DFT results

r²SCAN gives WPO<sub>5</sub> in C2/c a unit cell volume (28 atoms) of 360.8 Å³ and a volume per atom of 12.89 Å³.

PET-OMat-S (machine-learned potential) predicts that Ti<sub>2</sub>TaZrSi<sub>4</sub> in Pmmm has a unit cell volume (8 atoms) of 127.7 Å³.

SevenNet-0 (machine-learned potential) gives PtIrBaS<sub>4</sub>O<sub>2</sub> in C2 a unit cell volume of 371.0 Å³ and a number of formula units Z of 2.

HSE06 gives Ga<sub>2</sub>In<sub>2</sub>N<sub>3</sub>Sb in Amm2 a unit cell volume (Z = 2) of 278.2 Å³ and a volume per atom of 17.39 Å³.

r²SCAN+rVV10 predicts that TiMo2TaS8 in Pmm2 has a unit cell volume of 224.8 Å³, a number of formula units Z of 1 and a volume per atom of 18.74 Å³.

PBEsol predicts that WNb<sub>5</sub> in C2/m has a unit cell volume (Z = 2) of 205.5 Å³ and a volume per atom of 17.13 Å³.

optB88-vdW gives delafossite CuYO2 in R-3m a unit cell volume (hexagonal axes) of 187.0 Å³ and a number of atoms in the cell of 12.

r²SCAN gives Zr<sub>6</sub>Ca<sub>2</sub>SrN<sub>9</sub> in C2/m a unit cell volume (36 atoms) of 472.0 Å³.

PBEsol predicts that Zr<sub>2</sub>SrBaO<sub>6</sub> in P4/mmm has a unit cell volume (10 atoms) of 144.2 Å³.

r²SCAN predicts that CsRb3Au4 in Im-3m has a unit cell volume (16 atoms) of 572.2 Å³.

r²SCAN+U predicts that Mo<sub>2</sub>SrO<sub>4</sub> in Cmcm has a unit cell volume of 355.9 Å³, a number of atoms in the cell of 28 and a volume per atom of 12.71 Å³.

PBEsol+D3(BJ) predicts that InAl2NP2 in Imm2 has a unit cell volume of 213.1 Å³ and a number of atoms in the cell of 12.

r²SCAN gives Ac<sub>4</sub>N<sub>2</sub>O<sub>2</sub>BrCl in Cm a unit cell volume (20 atoms) of 482.0 Å³ and a volume per atom of 24.10 Å³.

PBEsol predicts that HfZrSiGeO8 in I-4m2 has a unit cell volume of 268.4 Å³ and a number of formula units Z of 2.

r²SCAN gives Sc<sub>2</sub>O<sub>2</sub>Se in I4/mmm a unit cell volume of 148.5 Å³ and a number of formula units Z of 2.

SevenNet-l3i5 (machine-learned potential) gives CuPt-ordered InGaSb2 in R3m a unit cell volume (hexagonal axes, 12 atoms) of 399.8 Å³.

LAK predicts that Pd2Sn3 in P-3m1 has a unit cell volume (5 atoms) of 115.5 Å³.

PBEsol gives SnZrBa<sub>2</sub>O<sub>6</sub> in I4/m a unit cell volume (20 atoms) of 286.0 Å³.

r²SCAN gives Ca2Pt7CuP3 in I-4m2 a unit cell volume of 430.8 Å³ and a number of atoms in the cell of 26.

r²SCAN gives SnAuPd<sub>4</sub> in C2 a unit cell volume (Z = 2) of 193.4 Å³.

r²SCAN gives K<sub>2</sub>NaS<sub>3</sub>C<sub>3</sub>N<sub>3</sub> in R3c a unit cell volume (hexagonal axes) of 1621 Å³, a number of atoms in the cell of 72 and a volume per atom of 22.52 Å³.

LDA gives beta-mercury sulfide in F-43m a unit cell volume (Z = 4) of 198.4 Å³ and a volume per atom of 24.79 Å³.

PW91 gives Cu<sub>4</sub>KAs<sub>2</sub> in R-3m a unit cell volume (hexagonal axes, Z = 3) of 385.3 Å³.

PBE0 gives Li<sub>2</sub>Ca<sub>2</sub>SbBi in P-6m2 a unit cell volume (Z = 1) of 152.0 Å³.